Computed values

compound, space group, functional, volume of the conventional unit cell (Z = 1) [Å³], volume per atom [Å³]
magnesium copper aluminum germanide Mg3CuAl3Ge2, P-62m, r2SCAN, 155.2, 17.25